According to r2SCAN meta-GGA, Y6Rh2Ge (Immm) has an energy above hull of 79 meV/atom, a cohesive energy of 5.03 eV/atom, a states at Fermi level of 0.58 per eV per atom, an unenhanced Sommerfeld coefficient of 12.42 mJ/(mol K²) and a density of 5.89 g/cm³. At the r2SCAN meta-GGA level, 2H-CuScO2 (P63/mmc) shows an isochoric heat capacity (50 K) of 16.0 J/(mol K), an isochoric heat capacity (100 K) of 34.4 J/(mol K), an isochoric heat capacity (200 K) of 62.8 J/(mol K), an isochoric heat capacity (298 K) of 78.0 J/(mol K), an isochoric heat capacity (600 K) of 93.2 J/(mol K) and an isochoric heat capacity (1000 K) of 97.2 J/(mol K). At the r2SCAN meta-GGA level, VW₂MoCr (P2₁/m, No. 11) shows an energy above hull of 108 meV/atom, a cohesive energy of 5.92 eV/atom, a states at Fermi level of 0.46 per eV per atom, an unenhanced Sommerfeld coefficient of 5.50 mJ/(mol K²), a density of 12.98 g/cm³ and a formation energy with spin-orbit coupling of 0.036 eV/atom. At the PET-OMAD-S (machine-learned potential) level, CSi₉ (Imm2, No. 44) shows a lowest optical phonon at the zone centre (negative if imaginary) of 108.8 cm⁻¹, a mean linear thermal expansion coefficient at 300 K of 2.272 10⁻⁶/K, a mean Grüneisen parameter at 300 K of 0.372, a heat capacity at constant pressure at 300 K of 192.7 J/(mol K) and an entropy at 298.15 K of 187.9 J/(mol K). At the r2SCAN+rVV10 level, TaMo4S10 (P1) shows an energy above hull of 1 meV/atom, a cohesive energy of 5.24 eV/atom, a states at Fermi level of 0.23 per eV per atom, an unenhanced Sommerfeld coefficient of 8.1 mJ/(mol K²), a density of 5.42 g/cm³ and a formation energy with spin-orbit coupling of -1.032 eV/atom. At the r2SCAN meta-GGA level, SmRu₂ (P6₃/mmc, No. 194) shows an isochoric heat capacity (50 K) of 30.6 J/(mol K), an isochoric heat capacity (100 K) of 56.7 J/(mol K), an isochoric heat capacity (200 K) of 69.6 J/(mol K), an isochoric heat capacity (298 K) of 72.3 J/(mol K), an isochoric heat capacity (600 K) of 74.1 J/(mol K) and an isochoric heat capacity (1000 K) of 74.7 J/(mol K). According to PBEsol+DMFT, ZrVBi (I4/mmm, No. 139) (on the lattice of ZrVSb) has an electronic heat capacity coefficient γ of 5.121 mJ/(mol K²). According to r2SCAN meta-GGA, bcc Ba has a vibrational entropy (50 K) of 19.5 J/(mol K), a vibrational entropy (100 K) of 35.2 J/(mol K), a vibrational entropy (200 K) of 52.0 J/(mol K), a vibrational entropy (298 K) of 61.9 J/(mol K), a vibrational entropy (600 K) of 79.3 J/(mol K) and a vibrational entropy (1000 K) of 92.0 J/(mol K). Experimentally, Ba (Im-3m) has a standard entropy of 62.5 J/(mol K) (298.15 K). At the r2SCAN meta-GGA level, Zn₃In₃Ga₈ (Immm, No. 71) shows an energy above hull of 71 meV/atom, a cohesive energy of 2.38 eV/atom, a states at Fermi level of 0.35 per eV per atom, an unenhanced Sommerfeld coefficient of 11.6 mJ/(mol K²) and a density of 6.82 g/cm³. According to r2SCAN, harmonic, ScGaO3 (C2/m) has a ratio of the lowest phonon gap's upper edge to its lower (1 if there is no gap) by r2SCAN of 1, a zero-point energy by r2SCAN of 71.3 meV per atom and a vibrational entropy at 298 K by r2SCAN of 85.0 J/(mol K). According to PBEsol+DMFT, IrCo₂Ga (110) (F4̄3m, No. 216) (6.2 Å film) has an electronic heat capacity coefficient γ of 56.76 mJ/(mol K²). According to r2SCAN meta-GGA, Ba₄AlSi₃ (Pmm2, No. 25) has an energy above hull of 26 meV/atom, a cohesive energy of 3.68 eV/atom, a states at Fermi level of 0.31 per eV per atom, an unenhanced Sommerfeld coefficient of 5.84 mJ/(mol K²) and a density of 4.13 g/cm³.